Computed values

Compound  Space group  Theory  Colour CIELAB (L*)  Colour CIELAB (a*)  Colour CIELAB (b*)  Colour CIELAB (C*)
monoclinic Y3IrGa3  C2/m, monoclinic  DFT-r2SCAN  73  -1  3  3
Pd2NbGa  P4/mmm  DFT-r2SCAN  77  5  8  9
tetragonal ScNbPd14  P4/mmm, tetragonal  DFT-r2SCAN  83  0.00  2  2
orthorhombic InGa2  Cmmm, orthorhombic  DFT-r2SCAN  96  0.00  0.00  0.00
Ni2SnGe  Pbcm  DFT-r2SCAN  79  -2  6  6
tetragonal Hf2Zr  I4/mmm, tetragonal  DFT-r2SCAN  77  4  4  5
tetragonal USbTe  P4/nmm, tetragonal  r²SCAN+rVV10  63  0.00  -8  8
rhombohedral Pd3AuBi6Sb2  R-3, rhombohedral  r²SCAN+rVV10  85  0.00  0.00  0.00
orthorhombic V12PtSi3  Pmmm, orthorhombic  DFT-r2SCAN  83  0.00  3  3
orthorhombic Zr3AuO  Cmcm, orthorhombic  DFT-r2SCAN  80  -2  4  4
LaScTe2  R-3m  r²SCAN+rVV10  46  19  -8  20
IrCuGe4  I4/mcm  DFT-r2SCAN  80  1  0.00  1
monoclinic ScTa2NbC4  P2/m, monoclinic  DFT-r2SCAN  64  1  -8  8
CaMg2Au4  Immm  DFT-r2SCAN  87  -1  3  3
tetragonal Ti3Zn2  I4/mmm, tetragonal  DFT-r2SCAN  79  0.00  5  5
BaRhAl2  Cmcm  DFT-r2SCAN  74  3  8  8